NbTi2C2 [R-3m] by PET-OMAD-S (machine-learned potential) (remark: doubtful: the cell is unstable against strain in DFT) → shear modulus (Hill average) 90.23 GPa, Young's modulus (Hill average) 230.4 GPa, elastic constant C11 377.0 GPa, elastic constant C12 87.42 GPa, elastic constant C13 82.79 GPa, elastic constant C33 298.9 GPa
NiRuTa2 [#123] by PET-OMat-S (machine-learned potential) → shear modulus (Hill average) 59.38 GPa, Young's modulus (Hill average) 163.6 GPa, elastic constant C11 259.3 GPa, elastic constant C12 200.3 GPa, elastic constant C13 196.3 GPa, elastic constant C33 307.7 GPa
Sn2GaNiO6 [#146] by CHGNet 0.3.0 (machine-learned potential) → shear modulus (Hill average) 37.24 GPa, Young's modulus (Hill average) 100.6 GPa, elastic constant C11 176.4 GPa, elastic constant C12 110.4 GPa, elastic constant C13 78.16 GPa, elastic constant C33 141.9 GPa
SrTaAsO6 [P312] by MACE-MPA-0 (machine-learned potential) → shear modulus (Hill average) 45.09 GPa, Young's modulus (Hill average) 116.6 GPa, elastic constant C11 223.8 GPa, elastic constant C12 104.6 GPa, elastic constant C13 41.06 GPa, elastic constant C33 108.0 GPa
Cu2Sr3BaSi4O14 [#8] by HSE06 → shear modulus (Hill average) 44.64 GPa, Young's modulus (Hill average) 115.5 GPa, largest spin moment on one atom 0.786 μB, energy of mixing from Ba2CuSi2O7 and Sr2CuSi2O7 in the P-421m structure 0.063 meV/atom, Poisson's ratio (Hill average) 0.294, longitudinal speed of sound in a polycrystal 6.041 km/s
NbTa2 [Fd-3m] by SevenNet-0 (machine-learned potential) → shear modulus (Hill average) 32.32 GPa, Young's modulus (Hill average) 90.93 GPa, elastic constant C11 204.7 GPa, elastic constant C12 141.3 GPa, elastic constant C44 32.73 GPa, highest zone-centre vibration of the computed cell 149.9 cm⁻¹
TiHfNS [#186] by MACE-MPA-0 (machine-learned potential) → shear modulus (Hill average) 88.60 GPa, Young's modulus (Hill average) 220.8 GPa, elastic constant C11 260.2 GPa, elastic constant C12 76.12 GPa, elastic constant C13 95.83 GPa, elastic constant C33 247.1 GPa
Rh5Al3 [Cmmm] by MACE-MPA-0 (machine-learned potential) → shear modulus (Hill average) 77.75 GPa, Young's modulus (Hill average) 208.1 GPa, Poisson's ratio (Hill average) 0.338, longitudinal speed of sound in a polycrystal 5.973 km/s, transverse speed of sound in a polycrystal 2.954 km/s, elastic Debye temperature 410.9 K
orthorhombic indium orthovanadate by PBEsol → shear modulus (Hill average) 41.62 GPa, Young's modulus (Hill average) 106.8 GPa, Poisson's ratio (Hill average) 0.282, longitudinal speed of sound in a polycrystal 5.419 km/s, transverse speed of sound in a polycrystal 2.984 km/s, elastic Debye temperature 414.8 K
WHfSe4 [#164] by r²SCAN+rVV10 → shear modulus (Hill average) 29.27 GPa, Young's modulus (Hill average) 70.32 GPa, elastic constant C11 131.0 GPa, elastic constant C12 21.76 GPa, elastic constant C13 13.27 GPa, elastic constant C33 43.71 GPa
CrHf5N6 [#12] by SevenNet-0 (machine-learned potential) (remark: not the ground state) → shear modulus (Hill average) 61.73 GPa, Young's modulus (Hill average) 169.3 GPa, Poisson's ratio (Hill average) 0.371, longitudinal speed of sound in a polycrystal 4.897 km/s, transverse speed of sound in a polycrystal 2.218 km/s, elastic Debye temperature 331.4 K
Zr2CoN2 [I4/mmm] by MACE-MPA-0 (machine-learned potential) → shear modulus (Hill average) 111.9 GPa, Young's modulus (Hill average) 289.6 GPa, elastic constant C11 392.9 GPa, elastic constant C12 212.8 GPa, elastic constant C13 122.8 GPa, elastic constant C33 406.8 GPa
CuInSiTe4 [I-4] by PBEsol+D3(BJ) → shear modulus (Hill average) 17.42 GPa, Young's modulus (Hill average) 45.54 GPa, elastic constant C11 59.80 GPa, elastic constant C12 21.51 GPa, elastic constant C13 35.53 GPa
CuTaSi [#194], at the lattice parameters of HfCuSi by SevenNet-0 (machine-learned potential) → shear modulus (Hill average) 24.71 GPa, Young's modulus (Hill average) 66.73 GPa, elastic constant C11 97.46 GPa, elastic constant C12 46.42 GPa, elastic constant C13 71.90 GPa, elastic constant C33 113.6 GPa
LaKI4 [#123] by PET-MAD-S 1.6 (machine-learned potential) → shear modulus (Hill average) 8.47 GPa, Young's modulus (Hill average) 22.16 GPa, elastic constant C11 36.68 GPa, elastic constant C12 25.01 GPa, elastic constant C13 6.64 GPa, elastic constant C33 29.75 GPa
SnGe3Si6 [I-4m2] by PET-OMAD-S (machine-learned potential) → shear modulus (Hill average) 40.49 GPa, Young's modulus (Hill average) 102.8 GPa, elastic constant C11 136.2 GPa, elastic constant C12 31.98 GPa, elastic constant C13 54.37 GPa, elastic constant C33 113.5 GPa
Pt2CoFe3 [#12] by EAM (force field) → shear modulus (Hill average) 46.34 GPa, Young's modulus (Hill average) 128.3 GPa, Poisson's ratio (Hill average) 0.384, longitudinal speed of sound in a polycrystal 4.195 km/s, transverse speed of sound in a polycrystal 1.820 km/s, elastic Debye temperature 265.9 K
Al4PdSc2Ge2 [#139] by PET-OMat-S (machine-learned potential) → shear modulus (Hill average) 39.82 GPa, Young's modulus (Hill average) 104.0 GPa, elastic constant C11 136.1 GPa, elastic constant C12 52.04 GPa, elastic constant C13 66.16 GPa, elastic constant C33 172.5 GPa
Al2Ag3Cu3 [#11], 2/2 superlattice by SevenNet-l3i5 (machine-learned potential) → shear modulus (Hill average) 20.54 GPa, Young's modulus (Hill average) 58.05 GPa, Poisson's ratio (Hill average) 0.413, longitudinal speed of sound in a polycrystal 4.189 km/s, transverse speed of sound in a polycrystal 1.610 km/s, elastic Debye temperature 221.0 K
BiTaLi2O6 [#146] by MACE-MPA-0 (machine-learned potential) → shear modulus (Hill average) 71.96 GPa, Young's modulus (Hill average) 175.4 GPa, elastic constant C11 183.6 GPa, elastic constant C12 45.04 GPa, elastic constant C13 67.86 GPa, elastic constant C33 212.8 GPa
Pt2YBaP2 [#164] by MACE-MPA-0 (machine-learned potential) → shear modulus (Hill average) 40.31 GPa, Young's modulus (Hill average) 105.7 GPa, elastic constant C11 174.5 GPa, elastic constant C12 88.92 GPa, elastic constant C13 54.74 GPa, elastic constant C33 118.7 GPa
Re5Mo3 [#123] by PET-OMat-S (machine-learned potential) → shear modulus (Hill average) 95.04 GPa, Young's modulus (Hill average) 258.0 GPa, elastic constant C11 399.0 GPa, elastic constant C12 250.2 GPa, elastic constant C13 253.5 GPa, elastic constant C33 404.0 GPa
TiSeS4 [#10] by rev-vdW-DF2 → shear modulus (Hill average) 27.28 GPa, Young's modulus (Hill average) 66.26 GPa, Poisson's ratio (Hill average) 0.215
Rh2W [#63] by SevenNet-0 (machine-learned potential) → shear modulus (Hill average) 59.54 GPa, Young's modulus (Hill average) 167.6 GPa, Poisson's ratio (Hill average) 0.407, longitudinal speed of sound in a polycrystal 5.087 km/s, transverse speed of sound in a polycrystal 2.014 km/s, elastic Debye temperature 277.4 K
Cs3SeO4F [P-43m] by PBEsol → shear modulus (Hill average) 10.89 GPa, Young's modulus (Hill average) 28.58 GPa, elastic constant C11 37.44 GPa, elastic constant C12 19.19 GPa, elastic constant C44 12.26 GPa
Eu2Zn3In [Cm] by PET-OMat-S (machine-learned potential) → shear modulus (Hill average) 19.76 GPa, Young's modulus (Hill average) 51.14 GPa, highest zone-centre vibration of the computed cell 160.9 cm⁻¹, energy of mixing from EuIn2 and EuZn2 in the Imma structure 5.843 meV/atom, Poisson's ratio (Hill average) 0.294, longitudinal speed of sound in a polycrystal 3.097 km/s
In3GaN3As [#156] by PBEsol → shear modulus (Hill average) 27.20 GPa, Young's modulus (Hill average) 75.11 GPa, elastic constant C11 151.0 GPa, elastic constant C12 74.59 GPa, elastic constant C13 77.21 GPa, elastic constant C33 190.3 GPa
Ru3RhAl8 [Immm] by SevenNet-l3i5 (machine-learned potential) → shear modulus (Hill average) 32.94 GPa, Young's modulus (Hill average) 91.79 GPa, highest zone-centre vibration of the computed cell 429.4 cm⁻¹, Poisson's ratio (Hill average) 0.393, longitudinal speed of sound in a polycrystal 5.542 km/s, transverse speed of sound in a polycrystal 2.325 km/s
AlSc5ZrAs2 [#38] by PET-MAD-S 1.6 (machine-learned potential) → shear modulus (Hill average) 39.91 GPa, Young's modulus (Hill average) 102.2 GPa, Poisson's ratio (Hill average) 0.280, longitudinal speed of sound in a polycrystal 5.439 km/s, transverse speed of sound in a polycrystal 3.005 km/s, elastic Debye temperature 363.8 K
Ag2AlGaGeO6 [C2] by MACE-MPA-0 (machine-learned potential) → shear modulus (Hill average) 43.09 GPa, Young's modulus (Hill average) 114.7 GPa, Poisson's ratio (Hill average) 0.331, longitudinal speed of sound in a polycrystal 5.501 km/s, transverse speed of sound in a polycrystal 2.766 km/s, elastic Debye temperature 393.8 K
B1 calcia by rigid-ion Morse (force field) → shear modulus (Hill average) 65.91 GPa, Young's modulus (Hill average) 167.2 GPa, elastic constant C11 269.2 GPa, elastic constant C12 45.60 GPa, elastic constant C44 45.59 GPa, Poisson's ratio (Hill average) 0.268 [experiment: shear modulus 81.2 GPa (lime, 298 K, isotropic average), Young's modulus 200 GPa (ceramic), C11 224 GPa (lime, single crystal, 298 K), C12 60 GPa, C44 80.32 GPa (rock salt, 298 K, sound velocities), Poisson's ratio 0.223 (rock salt, 273 K, Hill average of single-crystal constants, ultrasonic pulse)]
Sb4TeSe3Cl4 [#156] by PET-OMAD-S+D3(BJ) (machine-learned potential) → shear modulus (Hill average) 14.71 GPa, Young's modulus (Hill average) 37.99 GPa, elastic constant C11 61.43 GPa, elastic constant C12 20.25 GPa, elastic constant C13 20.26 GPa, elastic constant C33 36.95 GPa